DFT results

Calculations on Mg2H3F (Cmcm) with r²SCAN yield an energy above hull of 20 meV/atom, a cohesive energy of 3.02 eV/atom and a density of 1.89 g/cm³.

With r²SCAN, we obtain for Gd2SnS5 (Pbam) an elastic constant (C44) of 56.3 GPa, an elastic constant (C55) of 44.2 GPa and an elastic constant (C66) of 38.9 GPa.

Calculations on Sr4Ru2O9 (P321) with r²SCAN yield a distance to the next valence band of its spin of 0.00 eV.

Calculations on CdHf2Mo (P4/mmm) with vdW-DF-C09 yield a calculated band gap of 0.00 eV.